{"compound": "CaAuZn₃(100) surface", "space_group": "I4mm", "system": "4.1 Å film", "method": "GGA-PBEsol", "surface energy [J/m2]": 1.0}
{"compound": "aluminium nitride", "system": "manganese interstitial migration, q=+2, unpaired electrons: 5", "method": "r²SCAN", "migration energy for two-dimensional diffusion in the (0 0 1) plane [eV]": 1.24, "upper limit of the migration energy for three-dimensional diffusion [eV]": 1.64}
{"compound": "WFe₂Ni", "space_group": "I4/mmm", "method": "RPA@PBEsol", "remark": "doubtful: it includes the strain energy of another functional's geometry", "enthalpy of formation [eV atom⁻¹]": 0.1}
{"compound": "Ca₂Mn₂As₂N", "space_group": "I4/mmm", "method": "r²SCAN", "total magnetic moment per atom [μ_B/atom]": 0.0}